With r2SCAN, we obtain for a neutral vacant Cr site in CrTiHf2N4 (I-4m2, tetragonal) (32 atoms/cell) (remark: doubtful) a density of states within about 0.4 eV of the Fermi level of 0.309 states/eV per atom, a net spin moment of the cell of 8.95 μB and a largest spin moment on one atom of 2.801 μB.

Calculations on BiAu2In (Amm2, orthorhombic) with HSE06 yield a density of states within about 0.4 eV of the Fermi level of 0.343 states/eV per atom.

Calculations on VZrHf2Se8 (P2/m, monoclinic) with r2SCAN+D3(BJ) yield a density of states within about 0.4 eV of the Fermi level of 0.275 states/eV per atom, a spin polarisation near the Fermi level of 59.72 % and a largest spin moment on one atom of 1.556 μB.

Calculations on CrTa11 (Cmmm, orthorhombic) with SCAN+rVV10 yield a density of states within about 0.4 eV of the Fermi level of 1.236 states/eV per atom.

Calculations on Pd5MnAs (P4/mmm, tetragonal) (-3% equibiaxial strain in (001), other strain components zero) with PBEsol (remark: not the ground state) yield a density of states within about 0.4 eV of the Fermi level of 0.410 states/eV per atom, a largest spin moment on one atom of 3.873 μB and a mean in-plane stress, positive in tension of -13.88 GPa.

With HSEsol, we obtain for a neutral Sn vacancy in CsSnSb (C2/m) (36-atom cell) a density of states within about 0.4 eV of the Fermi level of 0.230 states/eV per atom.

With PBEsol, we obtain for a La dopant on a Ba site in CuBa2O3 (Immm, orthorhombic) (substitution level 1/10) (remark: doubtful: the average over energy may be far from the value at the Fermi level itself, and can even change the other way) a density of states within about 0.4 eV of the Fermi level of 0.169 states/eV per atom.

Calculations on MgAg3 (C2/m) with PBEsol yield a density of states within about 0.4 eV of the Fermi level of 0.256 states/eV per atom.

Calculations on an As dopant on a Te site (site 2 of 3) in ordered HfS0.5Te1.5 (Pm, monoclinic) (substitution level 1/12) with r2SCAN+D3(BJ) yield a density of states within about 0.4 eV of the Fermi level of 0.199 states/eV per atom.

With PBEsol, we obtain for Co6TaHf2Sc3 (Cmmm, orthorhombic) (same cell size and shape as Sc3Hf2TaIr6) a density of states within about 0.4 eV of the Fermi level of 0.934 states/eV per atom, a spin polarisation near the Fermi level of 1.73 %, a shear modulus (Hill average) of 37.26 GPa, a Young's modulus (Hill average) of 97.22 GPa, a largest spin moment on one atom of 0.247 μB and a Poisson's ratio (Hill average) of 0.305.

Calculations on VFe4Al3 (P4/mmm) with WC yield a density of states within about 0.4 eV of the Fermi level of 0.821 states/eV per atom, a spin polarisation near the Fermi level of -41.68 % and a largest spin moment on one atom of 0.685 μB.

With BEEF-vdW, we obtain for a vanadium dopant on a Ta site in MoNb3Ta (P-1, triclinic) (substitution level 1/6) a density of states within about 0.4 eV of the Fermi level of 1.139 states/eV per atom.

Calculations on neutral interstitial Sb in CrZr10Sb4As (C2, monoclinic) (32 atoms/cell) with HSE06 yield a density of states within about 0.4 eV of the Fermi level of 0.551 states/eV per atom.

With r2SCAN+SOC, we obtain for V4NbZr (Cm, monoclinic) a density of states within about 0.4 eV of the Fermi level of 1.521 states/eV per atom.

With r2SCAN, we obtain for a K dopant on a Sr site in In3Pd4CaSr2 (C222, orthorhombic) (substitution level 1/6) a density of states within about 0.4 eV of the Fermi level of 0.503 states/eV per atom.

Calculations on Y3PSb2 (Fmmm, orthorhombic) with MS2 yield a density of states within about 0.4 eV of the Fermi level of 0.123 states/eV per atom.